First-principles data

HSE06+D3 predicts that BaAl₂Te₄ in Cccm, orthorhombic has a volume of the unit cell (Z = 4) of 924.3 Å³.

r2SCAN+rVV10 gives Ta₃H₂ in Cccm, orthorhombic a unit cell volume of 234.0 Å³ and a number of atoms in the cell of 20.

SevenNet-l3i5 (machine-learned potential) gives Cd₂Zn₈Se₃S₅Te₂ in C2, monoclinic a unit cell volume of 964.7 Å³ and a number of formula units Z of 2.

r²SCAN gives Mg₈TiHg₇ in I4/mmm, tetragonal a cell volume V (Z = 2) of 656.3 Å³.

r²SCAN predicts that ZrNiIr in Imma, orthorhombic has a conventional cell volume of 182.9 Å³, a number of formula units Z of 4 and a volume per atom of 15.24 Å³.

r2SCAN+rVV10 gives Ti3O5F in P4/mmm a cell volume V of 93.51 Å³ and a number of formula units Z of 1.

r2SCAN+rVV10 predicts that Cs2WO(O2)F4 in Cmc21 has a unit cell volume of 752.4 Å³ and a number of atoms in the cell of 40.

r²SCAN predicts that Hf₃Tc₂Zn in P-3m1, trigonal has a unit cell volume of 104.3 Å³ and a number of atoms in the cell of 6.

PBEsol+D3 predicts that Al₂SSe₂ in Imm2, orthorhombic has a cell volume of 229.6 Å³ and a number of formula units Z of 2.

r²SCAN gives SrWN3 in P21/c a conventional cell volume of 297.2 Å³ and a number of formula units Z of 4.

GGA-PBE gives FeSb in P63/mmc (remark: not the ground state; doubtful) a unit cell volume of 73.57 Å³ and a number of formula units Z of 2.

r²SCAN predicts that Li₆S₂Se in I4/mmm, tetragonal has a volume of the conventional unit cell (Z = 2) of 289.8 Å³.

GGA-PBE predicts that CoCrO₄ in I-4, tetragonal has a cell volume (Z = 2) of 254.9 Å³.

GGA-PBEsol predicts that Ga₄SSe₅ in C2/m, monoclinic has a unit cell volume (20 atoms) of 418.8 Å³.

r2SCAN+rVV10 predicts that LaAs₂ in P1, triclinic has a conventional cell volume (24 atoms) of 603.8 Å³.

r²SCAN gives Hf₃GeO₈ in C2/m, monoclinic a cell volume V (24 atoms) of 281.2 Å³.